Computed values

We ran r2SCAN+rVV10 on ZrNbGa (#139) and found that its equilibrium crystal shape (ECS) elongation is 1, its flatness of the equilibrium crystal habit is 1.17, its largest {hkl} Wulff area fraction is 40 %, its Wulff-averaged surface energy is 2.245 J m-2, its energy of formation for a particle 5 nanometres in size is -0.183 eV atom⁻¹ and its ECS sphericity is 0.94.
When La5YS8 (I-4) is calculated with r2SCAN+rVV10, the equilibrium crystal shape (ECS) elongation is 1, the flatness of the equilibrium crystal habit is 1.032, the Wulff-averaged surface energy is 0.87 J m-2, the energy of formation for a particle 5 nanometres in size is -2.309 eV atom⁻¹ and the ECS sphericity is 0.97.
We ran r2SCAN+rVV10 on ZnIn2S4 (#11) and found that its equilibrium crystal shape (ECS) elongation is 1.28, its flatness of the equilibrium crystal habit is 3.38, its largest {hkl} Wulff area fraction is 66 %, its Wulff-averaged surface energy is 0.30 J m-2, its energy of formation for a particle 5 nanometres in size is -0.750 eV atom⁻¹ and its ECS sphericity is 0.68.
When Sc8InSe6S6 (#12) is calculated with r2SCAN, the equilibrium crystal shape (ECS) elongation is 1.14, the flatness of the equilibrium crystal habit is 1.15, the largest {hkl} Wulff area fraction is 35 %, the Wulff-averaged surface energy is 0.40 J m-2 and the energy of formation for a particle 5 nanometres in size is -1.829 eV atom⁻¹.
We ran r2SCAN+rVV10 on GaGe2Sb (#122) and found that its equilibrium crystal shape (ECS) elongation is 1, its flatness of the equilibrium crystal habit is 1.06, its Wulff-averaged surface energy is 0.839 J m-2, its energy of formation for a particle 5 nanometres in size is 0.179 eV atom⁻¹ and its ECS sphericity is 0.94.
We ran r2SCAN on M-YTaO4 and found that its equilibrium crystal shape (ECS) elongation is 1.17, its flatness of the equilibrium crystal habit is 1.39, its largest {hkl} Wulff area fraction is 32 %, its Wulff-averaged surface energy is 1.10 J m-2, its energy of formation for a particle 5 nanometres in size is -3.449 eV atom⁻¹ and its ECS sphericity is 0.90.
We ran r2SCAN on Zr3GeO8 (#121) and found that its equilibrium crystal shape (ECS) elongation is 1, its flatness of the equilibrium crystal habit is 1.122, its largest {hkl} Wulff area fraction is 36 %, its Wulff-averaged surface energy is 1.54 J m-2, its energy of formation for a particle 5 nanometres in size is -3.137 eV atom⁻¹ and its ECS sphericity is 0.96.
We ran r2SCAN+rVV10 on Hf16Ta4TlC16Sb8 (#12) and found that its equilibrium crystal shape (ECS) elongation is 1.01, its flatness of the equilibrium crystal habit is 7.65, its largest {hkl} Wulff area fraction is 79 %, its Wulff-averaged surface energy is 0.45 J m-2, its energy of formation for a particle 5 nanometres in size is -0.730 eV atom⁻¹ and its ECS sphericity is 0.49.
When ScZr4N4 (#87) is calculated with r2SCAN, the equilibrium crystal shape (ECS) elongation is 1, the flatness of the equilibrium crystal habit is 1.034, the largest {hkl} Wulff area fraction is 60 %, the Wulff-averaged surface energy is 1.61 J m-2, the energy of formation for a particle 5 nanometres in size is -1.589 eV atom⁻¹ and the ECS sphericity is 0.82.
We ran r2SCAN on La2NiBi4 (P-4m2) (remark: with most of the surface rearranged) and found that its equilibrium crystal shape (ECS) elongation is 1.07, its flatness of the equilibrium crystal habit is 1, its largest {hkl} Wulff area fraction is 57 %, its Wulff-averaged surface energy is 0.64 J m-2, its energy of formation for a particle 5 nanometres in size is -0.584 eV atom⁻¹ and its ECS sphericity is 0.92.
When Fe3Co4 (#139) is calculated with r2SCAN, the equilibrium crystal shape (ECS) elongation is 1, the flatness of the equilibrium crystal habit is 1.03, the largest {hkl} Wulff area fraction is 41 %, the Wulff-averaged surface energy is 2.771 J m-2, the energy of formation for a particle 5 nanometres in size is 0.058 eV atom⁻¹ and the ECS sphericity is 0.95.